| Compound | Symmetry | Functional | Remark | Total magnetic moment per formula unit [μB] |
|---|---|---|---|---|
| Ga<sub>5</sub>Ge<sub>2</sub> | Cmmm | DFT (r2SCAN) | - | 0.00 |
| Cu2MoO4 | R-3 | r2SCAN+U | - | 0.00 |
| B<sub>4</sub>Ba<sub>2</sub>Rh<sub>5</sub> | Fmmm | DFT (r2SCAN) | - | 0.00 |
| bütschliite C<sub>2</sub>CaK<sub>2</sub>O<sub>6</sub> | - | DFT (r2SCAN) | - | 0.00 |
| CoF<sub>6</sub>Pt | R-3 | B3LYP | - | 3.00 |
| N<sub>3</sub>O<sub>2</sub>Ti<sub>8</sub> | C2/m | DFT (r2SCAN) | - | 0.00 |
| AlCo<sub>3</sub>Ge<sub>2</sub>Ti<sub>2</sub>W | Pm | DFT (LDA) | - | 0.00 |
| FePd3 | I4/mmm | PBEsol+SOC | - | 4.02 |
| BeOs<sub>2</sub>Pt | F-43m | DFT (r2SCAN) | - | 0.00 |
| Mg<sub>3</sub>Se<sub>4</sub>Zn | I-42m | HSEsol | - | 0.00 |
| Co<sub>3</sub>Nb<sub>2</sub>V | P6<sub>3</sub>/mmc | DFT (r2SCAN) | - | 1.21 |
| Al<sub>4</sub>LaPt<sub>5</sub>Rh<sub>2</sub> | I4/mmm | DFT (r2SCAN) | - | 0.00 |
| CrFe<sub>2</sub>Ru | P4mm | BEEF-vdW | not the ground state | 4.80 |
| Cs2UCl6 | P-3m1 | r2SCAN+U | - | 2.00 |
| AlCo<sub>6</sub>Mo | P-6m2 | DFT (r2SCAN) | doubtful; another spin order may be lower | 5.85 |
| Fe<sub>6</sub>PdPt | Fm-3m | MS2 | another spin order may be lower | 17.77 |
| CsCuMgTe2 | P3m1 | r2SCAN+rVV10 | - | 0.00 |
| C15 HfZn2 | Fd-3m | MS2 | - | 0.70 |
| IO<sub>2</sub>Ta | Cm | r2SCAN+rVV10 | - | 0.00 |
| NbNi<sub>2</sub>Zn | Pmmn | DFT (r2SCAN) | - | 0.75 |
| BaF<sub>2</sub>HLaO | P4mm | r2SCAN+rVV10 | - | 0.00 |
| Al<sub>2</sub>Ge<sub>2</sub>La | P-3m1 | DFT (PBE) | - | 0.00 |
| HfSe<sub>4</sub>V | P2<sub>1</sub>/c | DFT (r2SCAN) | another spin order may be lower | 1.07 |
| FeGa<sub>2</sub>Rh<sub>3</sub> | P4/mmm | DFT (r2SCAN) | - | 4.35 |
| CSe<sub>2</sub>Ti<sub>2</sub> | P-3m1 | DFT (r2SCAN) | - | 0.00 |
| Na2Ti5O11 | C2/m | DFT (r2SCAN) | - | 0.00 |
| Pb7C2 | Pmma | DFT (r2SCAN) | - | 0.00 |
| Er<sub>6</sub>I<sub>10</sub>Ni | P-1 | r2SCAN+rVV10 | 4f moments left out | 0.00 |
| Co<sub>2</sub>Cu<sub>3</sub>Pt | Pm | DFT (r2SCAN) | another spin order may be lower | 3.92 |
| Mn7Co | I4/mmm | DFT (PBEsol) | - | 0.33 |
| CsBiZr2O6 | P4/mmm | DFT (PBE) | - | 0.00 |
| NaSr4B3N6 | Im-3m | DFT (r2SCAN) | - | 0.00 |